First-principles data

## CsTi3Pb2Bi3 (P-3m1, No. 164)
r2SCAN+rVV10 results
mean surface energy of the equilibrium shape: 0.50 J/m²
share of the equilibrium shape on its main form of face: 47 %
flatness of the equilibrium shape: 2.38
elongation of the equilibrium shape: 1
sphericity of the equilibrium shape: 0.82
formation energy of a 5 nm particle: -0.159 eV per atom

## MgSc2O4 (Fd-3m, No. 227)
r²SCAN results
remark: with most of the surface rearranged
mean surface energy of the equilibrium shape: 1.41 J/m²
flatness of the equilibrium shape: 1
elongation of the equilibrium shape: 1
sphericity of the equilibrium shape: 0.89
formation energy of a 5 nm particle: -3.419 eV per atom